Computed values

RbOH·H2O in Cmc2_1
functional: r2SCAN meta-GGA
energy above hull: 0.0 meV/atom
cohesive energy: 3.53 eV/atom
density: 2.91 g/cm³